Simulation summary

HISS gives tetragonal Mo$_8$Ru in #139 a calculated E$_g$ of 0.00 eV. r2SCAN predicts that cubic CaMgSi (calcium magnesium silicide) in #216 has a compression modulus of 46 GPa. r2SCAN predicts that wurtzite BeO in P63mc (-2.25% uniaxial strain along [0001]) has an energy relative to the unstrained structure of 5.402 meV per atom and a uniaxial stress (+ tensile, − compressive) of -10.77 GPa. r2SCAN gives orthorhombic O$_4$S$_3$Sc$_4$ in #38 a wavenumber of the lowest-lying optical phonon at the Brillouin zone centre (negative if imaginary) of 80.78 cm^-1, a one-third of the trace of the high-frequency dielectric tensor of 7.016 and a mean long-wavelength refractive index of 2.649. PBEsol predicts that tetragonal Co$_3$Cu$_3$Fe$_2$ in #115 (+1% uniaxial strain parallel to [110]) has a length of lattice vector a of 3.577 Å, a cell parameter along the c axis of 6.878 Å, a crystallographic density D$_x$ of 9.043 g/cc, an average distance from each atom to its closest neighbor of 2.465 Å, a shortest Fe nearest-neighbour distance of 2.450 Å and a longest Fe bond length in the first coordination shell of 2.540 Å. r2SCAN gives orthorhombic B$_2$S$_4$Sr in #66 (T/K = 300) a phonon frequency below which 50% of the heat is carried for a grain size of 100 nm of 154 cm^-1 and a phonon frequency below which 90% of the heat is carried for a grain size of 100 nm of 289 cm^-1. r2SCAN predicts that rhombohedral C$_4$MgN$_8$Zn$_3$ in #166 has a formation enthalpy of -0.29 eV per atom. r2SCAN predicts that rhombohedral ordered In$_{1.5}$Ga$_{0.5}$O$_3$ in #148 has a compression modulus of 178 GPa. the study of doping limits (r2SCAN, against HSE06's band edges) predicts that orthorhombic AlGaO$_4$Zn in #74 has an n-type doping limit below the conduction band minimum of 0.24 eV and a p-type doping limit above the VBM of 2.04 eV. r2SCAN predicts that orthorhombic B$_4$VY in #55 has a N(E$_F$) of 0.18 per eV per atom. r2SCAN predicts that orthorhombic Co$_4$Ir$_5$ in #71 (remark: metallic, and in good metals electrons carry most of the heat) has a ratio of bulk modulus to shear modulus of 2.06, a compressional wave velocity of 5.21 km/s, a transverse speed of sound of 2.83 km/s, a mean acoustic wave velocity of 3.15 km/s, a Debye characteristic temperature of 401 K and a glass limit of κ$_{lat}$ of 1.1 W/(m K). r2SCAN predicts that a VP/4H-SiC(000$\bar{1}$) Schottky contact has an interface energy per unit area of 1.25 J/m². r2SCAN gives Mn3Zn2Al in Cmmm a wavenumber of the lowest-lying optical phonon at the Brillouin zone centre (negative if imaginary) of 145.1 cm^-1. r2SCAN predicts that monoclinic FSeZn in #5 has a formation enthalpy of -1.46 eV per atom. r2SCAN predicts that tetragonal Ag$_4$AuBa$_2$Ga$_3$ in #115 has a Ba-site V$_{zz}$ of 2.03 ×10²¹ V/m², a (V$_{xx}$ − V$_{yy}$)/V$_{zz}$ at the Ba site of 0.28, an unsigned quadrupole coupling constant (QCC) of Ba of 11.6 MHz and a highest-frequency Ba NQR line of 5.87 MHz. PBEsol predicts that Al substituting for Si in CeSi2 in I41/amd (1 in 20) has a N(E) within ~0.4 eV of E$_F$ of 2.099 states/eV per atom. r2SCAN gives SrMgPdCu in R3m a plasma frequency ω$_p$ of 5.08 eV, a root mean square (RMS) electron velocity on the Fermi surface of 7.71 ×10⁵ m/s, a figure of merit ρ$_{0λ}$ of 15.5 ×10⁻¹⁶ Ω m², a lowest plasma frequency ω$_p$ of 3.83 eV, an ω$_p$,max of 5.60 eV and a figure of merit ρλ along the optimal transport axis of 13.6 ×10⁻¹⁶ Ω m². r2SCAN predicts that Au4GeBi in F-43m has a CIELAB lightness of 78, an a* of 1, a CIELAB yellow-blue coordinate b* of -2 and a chroma (C*$_{ab}$) of 2. r2SCAN gives a (001) slab of beta-bismuth niobate (O-terminated, with Bi beneath) a calculated surface band gap of 2.91 eV. r2SCAN+rVV10 predicts that monoclinic AgInMnTe$_3$ in #8 has an average on-site IFC (Ag) of 52 N/m, an average on-site IFC (Mn) of 91 N/m, an average on-site IFC (In) of 111 N/m and an average on-site IFC (Te) of 107 N/m. PBEsol+DMFT at 600 K, paramagnetic gives monoclinic MgN$_4$Ti$_2$V in #13 (double counting: following, kelvin: 600) a calculated paramagnetic-phase band gap from dynamical mean-field theory of 0.0 eV. r2SCAN predicts that monoclinic GaPt$_5$ in #12 has an elastic constant C$_{44}$ of 59.6 GPa, an elastic constant C$_{55}$ of 39.8 GPa, an elastic constant C$_{66}$ of 73.7 GPa, an elastic constant C$_{15}$ of 19.6 GPa, an elastic constant C$_{25}$ of 13.6 GPa and an elastic constant C$_{35}$ of -24.7 GPa. HSE06 predicts that a (100) slab of monoclinic Co$_4$FeNi$_8$ in #12 (film thickness 11.7 Å) (remark: doubtful: it includes the strain energy of another functional's geometry) has a surface energy per unit area of 1.97 J/m². r2SCAN predicts that rhombohedral AuCu$_2$Sc$_4$Zn in #166 has an imaginary part of the interband dielectric function at 3 eV of 8.8 and an imaginary part of the interband dielectric function at 5 eV of 8.8.